Simulation summary

Within r²SCAN+SOC, p-type transport in Ag2HgSiTeSe3 (Cm) (remark: The undoped crystal's own electrons and holes change the coefficient by 10 μV/K or more up to 10¹⁹ per cm³ at 600 K and up to 10²⁰ at 900 K, and the second set's often at heavier doping and lower temperature too. Those values, of which some even have their sign reversed, hang on the gap, and on giving electrons and holes the same relaxation time. r2SCAN usually makes a gap too narrow. HSE06 gives these bands a gap of 0.81 eV) is found to have a Seebeck coefficient (1e+18 cm⁻³ doping, 900 K) of -117 μV K⁻¹, a Seebeck coefficient (1e+19 cm⁻³ doping, 900 K) of 42 μV K⁻¹, a Seebeck coefficient (1e+20 cm⁻³ doping, 900 K) of 296 μV K⁻¹ and a Seebeck coefficient (1e+21 cm⁻³ doping, 900 K) of 124 μV K⁻¹.
ZnTiSb2O6 (P1) was studied in r2SCAN meta-GGA (remark: signs depend on the cell's orientation), where its e31 equals 0.14 C m⁻², its e32 equals -0.01 C m⁻², its e33 equals 1.33 C m⁻², its e34 equals -0.11 C m⁻², its e35 equals -0.58 C m⁻² and its e36 equals -0.09 C m⁻².
Within r²SCAN+rVV10, GaSb(100) covered by cubic TaN(100) is found to have a shortest interfacial contact distance of 2.55 Å and a dipole potential step across the interface of -1.26 eV.
intermetallic Y8IrZn2 (C2/m) was studied in r2SCAN meta-GGA, where its Weiss temperature θ_W equals 12 K.
intermetallic PdPtZn2 (P4/mmm) was studied in r2SCAN meta-GGA, where its elastic constant C11 equals 288 GPa, its elastic constant C12 equals 106 GPa, its elastic constant C13 equals 153 GPa, its elastic constant C33 equals 212 GPa, its elastic constant C44 equals 88.4 GPa and its elastic constant C66 equals 62.4 GPa.
Within rVV10, the lead zinc sulfide Pb3Zn2S5 (R3m) is found to have an average volume per atom of 25.3 Å³ per atom.
Within HSE06 hybrid DFT, the sodium lead bromide Na2Pb3Br8 (C2/m) is found to have a calculated E_g^dir of 3.81 eV, a calculated band gap including spin-orbit coupling of 3.25 eV and a calculated min. direct gap (incl. SOC) of 3.25 eV.
MgNi2Al3 (P4/mmm) was studied in r2SCAN meta-GGA, where its interband imaginary permittivity ε″ at 3 eV equals 15 and its interband imaginary permittivity ε″ at 5 eV equals 6.5.
Within r2SCAN meta-GGA, Cs2KMoCl6 (Fm-3m) is found to have a magnetization M of 0.30 μB per atom.
Cm B4C(010) on F-43m YNiBi(110) was studied in r²SCAN+rVV10, where its work of separation (WoS) equals 2.77 J/m², its shortest interfacial contact distance equals 2.00 Å and its dipole potential step across the interface equals 0.855 eV.
The Ge 3d core level of MnP-type PtGe (Pnma) (reference: germanium, in space group 227) was studied in r2SCAN meta-GGA, where its electron binding energy with the Fermi level taken as zero equals 29.62 eV, its XPS binding energy shift equals 0.26 eV, its initial-state CLS equals 0.63 eV and its core-level shift due to final-state effects equals -0.37 eV.
Within r²SCAN+U, Cs2VO(P2O7) (Pnma) is found to have a Curie point T_c of 0.47 K, a MFA critical temperature T_c of 0.78 K, a Weiss temperature θ_W of 0.78 K, a magnon bandwidth of 0.79 meV, a spin-wave stiffness constant D of 1.7 meV Å² and an exchange stiffness parameter of 0.00 pJ/m.
Within r2SCAN meta-GGA, VIrO4 (Cmmm) is found to have a density ρ of 8.299 g/cm3, an average nearest-neighbor distance of 1.931 Å, a unit cell dimension a of 6.350 Å, a lattice constant b of 6.350 Å, a cell length c of 3.048 Å and an average V-site bond length (6 nearest neighbors) of 1.934 Å.
Within r2SCAN meta-GGA, intermetallic LaCu2GaSn (P4/nmm) is found to have a DOS at E_F of 0.39 per eV per atom.
Within r²SCAN+U, BaCaVF6 (P-31c) is found to have an average volume per atom of 17.4 Å³ per atom.
MnPo (P4/nmm) was studied in r²SCAN+rVV10, where its enthalpy of formation equals -0.34 eV per atom.
the yttrium rhodium platinum germanide Y2Rh3PtGe4 (P-4m2) was studied in r2SCAN meta-GGA, where its interband imaginary permittivity ε″ at 3 eV equals 9.1 and its interband imaginary permittivity ε″ at 5 eV equals 7.4.
Within HSE06+SOC, electrons in HgMoO4 (C2/c) is found to have a peak τ-scaled power factor σS²/τ at room temperature under the constraint abs(S) ≥ 100 μV K⁻¹ of 26 ×10¹⁰ W/(m K² s).
Nb3Ir on top of c-BN(001) was studied in r2SCAN meta-GGA, where its interfacial energy equals 3.26 J/m².
Within r2SCAN meta-GGA, ordered Hf0.5Zr0.5O2 (P-4m2) is found to have a lowest zone-center optical phonon frequency (negative if imaginary) of 81.60 cm-1, a directionally averaged lattice thermal conductivity κ_L at room temperature of 3.730 W/m-K, a lattice thermal conductivity perpendicular to the c axis at room temperature of 4.048 W/m-K, a c-axis κ_lat at room temperature of 3.095 W/m-K and an orientation-averaged phonon thermal conductivity at room temperature for isotopically pure material of 3.735 W/m-K.
intermetallic Ag5InSn2 (I4/mmm) was studied in r2SCAN meta-GGA, where its interband imaginary permittivity ε″ at 3 eV equals 7.2 and its interband imaginary permittivity ε″ at 5 eV equals 4.0.
RbSnIO6 (P6_322) was studied in r2SCAN meta-GGA, where its n(Rb 4p) per atom summed over filled states equals 6.0, its rubidium 4p band centre (filled states only, valence band top at zero) equals -7.61 eV, its n(Sn 5s) per atom summed over filled states equals 0.7, its tin 5s band centre (filled states only, valence band top at zero) equals -6.17 eV, its n(Sn 5p) per atom summed over filled states equals 0.9 and its tin 5p band centre (filled states only, valence band top at zero) equals -3.64 eV.
Within r2SCAN meta-GGA, Cs3Rb2CeF9 (P-3m1) is found to have an E above hull of 59 meV/atom, an atomization energy per atom of 4.30 eV per atom and a density ρ of 3.85 g/cm3.
the gold hafnium fluoride AuHfF6 (I4/mmm) was studied in r2SCAN meta-GGA, where its magnetic moment on the gold atom equals 0.61 μB.